Simulation summary

monoclinic Ho2Li3PmS6 in C2/m, #12
functional: DFT-r2SCAN
volume of the unit cell: 496.8 Å³
number of formula units Z: 2